DFT results

Compound & Symmetry & Case & Theory & Remark & Result \\
\hline
Sr2CaSnTe4 & P2/m & - & WC & - & orientationally averaged effective hole mass (harmonic average) 0.847 mₑ \\
ScAu4 & I4/m & - & PBEsol with spin–orbit coupling & - & maximum phonon energy 29 meV \\
La2Ru & Pnma & - & r2SCAN & - & 400–700 nm absorption cross section per volume of a sphere in water in the small-particle limit 11 μm²/μm³; 700–1350 nm absorption cross section per volume of a sphere in water in the small-particle limit 5.5 μm²/μm³ \\
Nb4ZnB & P4/mcc & - & r2SCAN & - & modulus of the zinc nuclear quadrupole coupling e²Qq/h 3.28 MHz; highest pure quadrupole resonance frequency of zinc 0.985 MHz; electric field gradient V_zz at B 1.19 ×10²¹ V/m²; B quadrupolar asymmetry parameter η_Q 0.00; modulus of the boron nuclear quadrupole coupling e²Qq/h 1.17 MHz; highest pure quadrupole resonance frequency of boron 0.584 MHz \\
Sr2CoZnN & P4/mmm & (001) surface, ending in half a plane of CoZn over Sr2N & r2SCAN & - & surface energy σ 1.03 J/m² \\
BaCuBSe3 & C2/m & - & r2SCAN+rVV10 & - & linear pressure coefficient of E_g -70.2 meV/GPa; calculated band gap volume deformation potential 2.07 eV; calculated direct-gap volume deformation potential a_V 1.76 eV; bulk modulus of elasticity 29.5 GPa \\
PbCo2SbO6 & R3 & - & r2SCAN+U & - & formation energy -1.41 eV atom⁻¹ \\
LaCm3O4Br4 & Amm2 & - & r2SCAN+rVV10 & - & formation energy relative to the convex hull 4 meV/atom; cohesive energy E_c 5.98 eV atom⁻¹; mass per unit volume 8.54 g/cm3; total magnetic moment 0.00 μB per formula unit; formation energy with SOC -3.126 eV atom⁻¹ \\
KNaHgBr4 & P21/m & - & r2SCAN+rVV10 & - & electric field gradient V_zz at K -1.01 ×10²¹ V/m²; K quadrupolar asymmetry parameter η_Q 0.20; modulus of the potassium nuclear quadrupole coupling e²Qq/h 1.48 MHz; highest pure quadrupole resonance frequency of potassium 0.742 MHz; electric field gradient V_zz at Na -0.61 ×10²¹ V/m²; Na quadrupolar asymmetry parameter η_Q 0.16 \\
ZnCoTeO6 & P-31c & - & HSE06 & - & calculated energy gap 2.61 eV \\
CuGa3P2Se2 & P-4m2 & - & r2SCAN & - & calculated E_g^dir 0.85 eV \\
Sc3RuZn2(001) slab & P4/mmm & top layer Zn, then Sc and Zn and, on the other side, top layer Sc, then Ru & r2SCAN & - & mean surface energy γ 1.36 J/m²; azimuthally averaged mean surface stress (tensile > 0) 1.9 N/m \\
MgPt5Al2 & I4/mmm & - & r2SCAN & - & formation energy -0.93 eV atom⁻¹ \\
Y3CuO5 & C2/m & - & r2SCAN & - & mass per unit volume 5.18 g/cm3; energy above the lowest-energy combination of other phases 69 meV/atom; cohesive energy E_c 6.63 eV atom⁻¹ \\
LaRuB2 & Cmcm & - & r2SCAN & - & average Bader charge of La 1.23 e; average Bader charge of Ru -0.66 e; average Bader charge of B -0.28 e \\
R-3m Pt2Te3(0001) on P3121 Se(10-10) & - & - & r2SCAN+rVV10 & this method failed a lab check: work of separation & work of interfacial separation 0.27 J/m² \\